DFT results

SevenNet-0 (machine-learned potential) run on SnIn2GeO6 (R3) finished: unit cell volume (hexagonal axes) = 400.1 Å³, number of formula units Z = 3
PET-MAD-S 1.6 (machine-learned potential) run on alpha-LiH2N (I-4) finished: unit cell volume (32 atoms) = 249.3 Å³
DFT (r2SCAN) run on Ba3Ti3O8 (Cmmm) finished: unit cell volume = 384.2 Å³, number of formula units Z = 2
r2SCAN+rVV10 run on ZrRh (Pm-3m) finished: unit cell volume = 34.96 Å³, number of formula units Z = 1
DFT (r2SCAN) run on Sc2BiO2 (I4/mmm) finished: unit cell volume = 171.2 Å³, number of formula units Z = 2, volume per atom = 17.12 Å³
DFT (r2SCAN) run on half-Heusler TiRhSb (F-43m) finished: unit cell volume = 227.5 Å³, number of formula units Z = 4
DFT (r2SCAN) run on Mn2GeC (P63/mmc) finished: unit cell volume (8 atoms) = 89.76 Å³, volume per atom = 11.22 Å³
DFT (PBE) run on SrCdVO4 (I4mm) finished: unit cell volume = 178.2 Å³, number of formula units Z = 2
r2SCAN+rVV10 run on ordered MgTe0.25Se0.75 (P-6m2) finished: unit cell volume (8 atoms) = 173.6 Å³, volume per atom = 21.70 Å³
r2SCAN+D3(BJ) run on Cs2Li4BiSb (Pmm2) finished: unit cell volume = 254.9 Å³, number of formula units Z = 1
DFT (r2SCAN) run on ordered Cd0.2Zn0.8S (P3m1) finished: unit cell volume = 413.2 Å³, number of atoms in the cell = 20
r2SCAN+rVV10 run on In3Se4 (R-3m) finished: unit cell volume (hexagonal axes) = 528.8 Å³, number of formula units Z = 3
DFT (r2SCAN) run on LaY3Ag2 (P4/mmm) finished: unit cell volume (6 atoms) = 166.5 Å³, volume per atom = 27.75 Å³
DFT (r2SCAN) run on YHg2Tl (P4/mmm) finished: unit cell volume (Z = 1) = 98.04 Å³
DFT (PBEsol) run on NaSc2NbO6 (R3) finished: unit cell volume (hexagonal axes, 30 atoms) = 359.1 Å³
DFT (r2SCAN) run on GeSc2Se2Te2 (Imm2) finished: unit cell volume (Z = 2) = 370.4 Å³, volume per atom = 26.46 Å³
DFT (r2SCAN) run on spinel tin(IV) nitride finished: unit cell volume = 739.1 Å³, number of atoms in the cell = 56
DFT (r2SCAN) run on Ir2Ni2Ge3Si (Pm) finished: unit cell volume = 114.8 Å³, number of atoms in the cell = 8
DFT (PBE) run on Nb2W2Al11 (C2/m) finished: unit cell volume (30 atoms) = 468.6 Å³
revPBE run on cubic perovskite lead metastannate finished: unit cell volume = 71.29 Å³, number of atoms in the cell = 5
DFT (PBE) run on Ni5Cu (Cm) finished: unit cell volume (Z = 2) = 132.9 Å³
PBEsol+D3(BJ) run on Na2SrO2 (P-3m1) finished: unit cell volume (Z = 1) = 72.29 Å³
DFT (r2SCAN) run on Lu2ThS3 (P-3m1) finished: unit cell volume (6 atoms) = 124.4 Å³
DFT (r2SCAN) run on KCuSe2 (Pmmm) finished: unit cell volume (Z = 1) = 108.9 Å³
DFT (PBEsol) run on Cs4PtO4 (I4/m) finished: unit cell volume (18 atoms) = 425.7 Å³
DFT (PBEsol) run on Cu2Al3 (P-3m1) finished: unit cell volume (Z = 1) = 72.14 Å³
DFT (PBE) run on Zr2NbN3 (C2/c) finished: unit cell volume = 280.4 Å³, number of formula units Z = 4
DFT (PBEsol) run on Zn9Li (P4/mmm) finished: unit cell volume (10 atoms) = 141.9 Å³
PBE+U run on TbPbCr3O7 (Cmm2) finished: unit cell volume = 685.4 Å³, number of atoms in the cell = 48
hybrid DFT (HSE06) run on In4PSb3 (I-42m) finished: unit cell volume = 518.7 Å³, number of formula units Z = 2
DFT (PBE) run on LaLuTi2O6 (P4/mmm) finished: unit cell volume = 119.2 Å³, number of formula units Z = 1
DFT (r2SCAN) run on Zr3Tl2N2 (P-3m1) finished: unit cell volume (Z = 1) = 122.0 Å³